double perovskite OsFeCa₂O₆
functional: r2SCAN meta-GGA
remark: doubtful: the run may have ended in a false, metastable or unconverged electronic or spin state
total magnetic moment per formula unit: 7.88 μB

tetragonal NbDyS₄ [I4̄m2]
functional: DFT (PBE)
remark: another spin order may be lower
magnetic moment: 5.06 μB per formula unit

Sc3MgRu2 [P4/mmm]
functional: r2SCAN meta-GGA
magnetic moment: 0.00 μB per formula unit

rhombohedral HfAs [R3m]
functional: r2SCAN+rVV10
net moment: 0.00 μB/formula unit

cubic PtCa₆Ba₂ [Fm3̄m]
functional: r2SCAN meta-GGA
magnetic moment: 0.88 μB per formula unit

hexagonal Mn₆NbGe₆ [P6/mmm]
functional: r2SCAN meta-GGA
remark: the magnetic order is undecided
net moment per formula unit: 0.00 μB

Pt4Zn11Al [C2/m]
functional: r2SCAN meta-GGA
total spin moment: 0.00 μB per formula unit

Ba2In2O5 [Ima2]
functional: r2SCAN meta-GGA
net magnetic moment per formula unit: 0.00 μB

LiY [Cmcm]
functional: r2SCAN meta-GGA
remark: the magnetic order is undecided
net moment per formula unit: 0.7 μB

Mg15OsSi16O48 [Cm]
functional: r2SCAN meta-GGA
total magnetic moment per formula unit: 0.00 μB

rhombohedral Zn₃Ag₂O₄ [R3̄m]
functional: r2SCAN meta-GGA
magnetic moment: 0.00 μB/formula unit

Rb2ZrPdAs2 [P-4m2]
functional: r2SCAN+rVV10
total spin moment: 0.00 μB per formula unit

trigonal Ni₂Be₄N₃ [P3̄m1]
functional: DFT (PBE)
net magnetic moment: 2.02 μB/formula unit

rhombohedral Ge₃Si [R3̄]
functional: r2SCANh
net moment per formula unit: 0.00 μB

2H-BaCoO3 [P63/mmc]
functional: r2SCAN+U
remark: the magnetic order is undecided
total spin moment: 1.0 μB per formula unit

Tl-2212 (Cu₂CaBa₂Tl₂O₈)
functional: HSE06 hybrid DFT
remark: in its own antiferromagnetic order
net magnetic moment: 0.00 μB per formula unit